Computed values

DFT-r2SCAN predicts that LuZrTi2P2 (space group I4mm) has a cell volume V of 205.0 Å³ and a number of formula units Z of 2.
PBE+U gives Co3S4 (space group Fd-3m) a cell volume V (Z = 8) of 884.2 Å³.
DFT-r2SCAN predicts that Re2CoSn3 (space group Cmmm, no. 65) has a cell volume V (Z = 2) of 230.4 Å³.
DFT-r2SCAN gives ScMgIr2 (space group P4/mmm) a cell volume V of 62.48 Å³ and a number of formula units Z of 1.
DFT-r2SCAN predicts that Ti4C2GeZn (space group P-6m2, no. 187) has a cell volume V (Z = 1) of 108.0 Å³.
DFT-PBEsol gives L21 GdCu2In a cell volume V of 284.2 Å³, a number of formula units Z of 4 and a volume per atom of 17.76 Å³.
DFT-PBEsol predicts that BNbO4 (space group F-43m) has a cell volume V of 437.5 Å³ and a number of formula units Z of 4.
DFT-r2SCAN predicts that rock-salt calcium sulphide has a cell volume V (8 atoms) of 184.8 Å³.
DFT-HSE06 predicts that Ga2GeSe (space group I-42d) has a cell volume V (Z = 4) of 384.4 Å³.
MACE-MPA-0 (machine-learned potential) gives Sc6Lu2InS3 (space group C2/m, no. 12) a cell volume V (24 atoms) of 532.6 Å³ and a volume per atom of 22.19 Å³.
DFT-HSE06 gives Mg4La4Li3CdIn4 (space group P-43m, no. 215) a cell volume V of 408.5 Å³ and a number of atoms in the cell of 16.
SevenNet-0 (machine-learned potential) predicts that CuMnO2 (space group P-1, no. 2) has a cell volume V (4 atoms) of 48.63 Å³ and a volume per atom of 12.16 Å³.
rev-vdW-DF2 gives InBN2 (space group P3m1) a cell volume V (Z = 2) of 79.85 Å³.
HSE06+D3 predicts that orthorhombic dicobalt silicide has a cell volume V of 124.8 Å³, a number of atoms in the cell of 12 and a volume per atom of 10.40 Å³.
DFT-PBEsol predicts that Ta2Ni3PdAu2 (space group I212121) has a cell volume V of 450.1 Å³ and a number of atoms in the cell of 32.
DFT (LDA) predicts that molybdic oxide-II (space group P2_1/m, no. 11) has a cell volume V of 95.04 Å³ and a number of formula units Z of 2.
DFT-r2SCAN predicts that LaPdBi2 (space group P4/nmm) has a cell volume V (8 atoms) of 221.1 Å³.
DFT-PBEsol predicts that Nb4AuZnC2 (space group P-6m2, no. 187) has a cell volume V (Z = 1) of 115.5 Å³.
DFT-r2SCAN gives YAg3OBr4 (space group P4/nmm, no. 129) a cell volume V of 414.9 Å³ and a number of atoms in the cell of 18.
r2SCAN+U gives MnSn2O6 (space group P42/mnm) a cell volume V of 200.5 Å³ and a number of atoms in the cell of 18.
DFT-r2SCAN predicts that tetragonal lead titanium oxide has a cell volume V (5 atoms) of 66.20 Å³ and a volume per atom of 13.24 Å³.
DFT-r2SCAN predicts that Nb2FePd (space group P4/mmm) has a cell volume V (4 atoms) of 60.12 Å³.
r2SCAN+rVV10 predicts that La5As4N (space group I4) has a cell volume V of 549.4 Å³ and a number of atoms in the cell of 20.
r2SCAN+rVV10 gives Cs3Y2I9 (space group P6_3/mmc, no. 194) a cell volume V of 1275 Å³ and a number of formula units Z of 2.